{"formula": "ordered Ba0.5Ca0.5CO3", "sg": "P21/m", "xc": "r²SCAN", "electron mass (along b) [m_e]": 1.1, "electron mass (at 24° from c) [m_e]": 1.4, "electron mass (at 24° from the normal to the bc plane) [m_e]": 5.1}
{"formula": "Mg2Ga2Se2S3", "sg": "P-3m1", "case": "for T = 600 K", "xc": "r2SCAN+rVV10", "frequency below which heat is carried (50%) [cm-1]": 65, "frequency below which heat is carried (90%) [cm-1]": 132}
{"formula": "Sc4FeSb", "sg": "C2/c", "xc": "r²SCAN", "electrons per atom (filled shells, Sb 5p)": 4.1, "band centre from the Fermi level (filled shells, Sb 5p) [eV]": -3.34}
{"formula": "SrMg3S4", "sg": "P4/mmm", "xc": "PBEsol", "volume [Å³ per atom]": 20.1}
{"formula": "weberite-type Nd3NbO7", "sg": "Pnma", "xc": "r2SCAN shifted to the HSE06 gap", "remark": "4f levels left out", "onset of direct absorption at 1 per μm [eV]": 4.75, "calculated onset above band gap [eV]": 0.27, "onset of direct absorption at 10 per μm [eV]": 5.22, "direct absorption at 589 nm [per μm]": 0.00, "efficiency of an ideal solar cell 0.5 μm thick by direct absorption [%]": 0.0}
{"formula": "Ba2YInSe5", "sg": "Cmc21", "case": "electrons", "xc": "HSE06 with spin–orbit coupling", "highest power factor over relaxation time (300 K) [×10¹⁰ W/(m K² s)]": 2.3, "highest power factor over relaxation time (600 K) [×10¹⁰ W/(m K² s)]": 7.3, "highest power factor over relaxation time (900 K) [×10¹⁰ W/(m K² s)]": 14}
{"formula": "Sc4RuIr2Sn", "sg": "R-3m", "xc": "r²SCAN", "absorption of a small sphere in water (400 to 700 nm) [μm²/μm³]": 16, "absorption of a small sphere in water (700 to 1350 nm) [μm²/μm³]": 5.4}
{"formula": "ordered Mg0.5Hg0.5Se", "sg": "I-42d", "xc": "r²SCAN", "formation energy [eV per atom]": -0.85}
{"formula": "LuNi4Au", "sg": "F-43m", "xc": "r²SCAN", "remark": "without LO-TO splitting", "highest zone-center phonon [cm⁻¹]": 330}
{"formula": "Pt9Cu2Au", "sg": "P4/mmm", "xc": "r²SCAN", "interband ε2 (0.5 eV)": 122, "interband ε2 (0.75 eV)": 100, "interband ε2 (1 eV)": 50, "interband ε2 (1.25 eV)": 33, "interband ε2 (1.5 eV)": 27, "interband ε2 (2 eV)": 21}
{"formula": "Cu2AlBSe4", "sg": "I-4", "xc": "r²SCAN", "lattice constant a [Å]": 5.426, "lattice constant c [Å]": 10.44, "density [g/cm³]": 5.196, "mean distance to the nearest neighbour [Å]": 2.208}
{"formula": "hexagonal La2O3", "sg": "P-3m1", "case": "Ir on La's site", "xc": "r2SCAN with HSE06 band edges", "unpaired electrons (charge -2)": 0.00}
{"formula": "Sn4Bi", "sg": "R-3m", "xc": "r2SCAN+rVV10", "volume [Å³ per atom]": 27.8}
{"formula": "Au8In2Al", "sg": "Immm", "xc": "r²SCAN", "field gradient Vzz (In) [×10²¹ V/m²]": -10.9, "field gradient's asymmetry (In)": 0.05, "quadrupole coupling size (In) [MHz]": 203, "highest NQR line (In) [MHz]": 33.9, "field gradient Vzz (Al) [×10²¹ V/m²]": 2.40, "field gradient's asymmetry (Al)": 0.84}
{"formula": "YZnGa", "sg": "P63mc", "case": "P = 12 GPa", "xc": "r²SCAN", "remark": "without LO-TO splitting", "highest zone-center phonon [cm⁻¹]": 255}
{"formula": "CaScPt", "sg": "Pnma", "xc": "r²SCAN", "remark": "metallic, and in good metals electrons carry most of the heat", "bulk over shear modulus": 3.05, "longitudinal sound speed [km/s]": 3.86, "transverse sound speed [km/s]": 1.85, "mean sound speed [km/s]": 2.08, "Debye temperature [K]": 216, "minimum lattice thermal conductivity [W/(m K)]": 0.52}
{"formula": "C2H10N2O12S4Zn3", "sg": "C2/c", "xc": "HSE06", "calculated least direct gap [eV]": 6.33, "calculated band gap with spin-orbit coupling [eV]": 6.32}
{"formula": "Sm2CoGe2", "sg": "C2/m", "xc": "r²SCAN", "bulk modulus [GPa]": 83}
{"formula": "BaGa2B2O7", "sg": "Cmcm", "case": "electrons", "xc": "r2SCAN with spin–orbit coupling", "highest power factor over relaxation time (300 K) [×10¹⁰ W/(m K² s)]": 2.8, "highest power factor over relaxation time (600 K) [×10¹⁰ W/(m K² s)]": 7.6, "highest power factor over relaxation time (900 K) [×10¹⁰ W/(m K² s)]": 14}
{"formula": "SrNi2As2", "sg": "I4/mmm", "case": "(100) in-plane biaxial strain of +1.5%", "xc": "optB88-vdW", "lowest optical phonon at the zone centre (negative if imaginary) [cm⁻¹]": -79.11}
{"formula": "LaSc5Zn4", "sg": "P4/mmm", "xc": "r²SCAN", "mean Bader basin volume (La) [Å³]": 35.4, "mean Bader basin volume (Sc) [Å³]": 14.0, "mean Bader basin volume (Zn) [Å³]": 25.9}
{"formula": "LiPuBr4", "sg": "P2/m", "xc": "r2SCAN+rVV10", "calculated band gap [eV]": 1.06}
{"formula": "K2Li2US4", "sg": "C2/m", "xc": "r²SCAN", "electrons per atom (filled shells, K 3p)": 6.0, "band centre from the valence band top (filled shells, K 3p) [eV]": -14.62, "electrons per atom (filled shells, U 6d)": 2.4, "electrons per atom (filled shells, U 5f)": 2.9, "band centre from the valence band top (filled shells, U 5f) [eV]": -1.13, "electrons per atom (filled shells, S 3p)": 4.9}
{"formula": "K6InTe4Cl", "sg": "P63mc", "case": "at 300 K", "xc": "r2SCAN+rVV10", "lattice thermal conductivity within one 100 nm grain (a) [W/(m K)]": 0.34, "lattice thermal conductivity within one 100 nm grain (b) [W/(m K)]": 0.34, "lattice thermal conductivity within one 100 nm grain (c) [W/(m K)]": 0.30}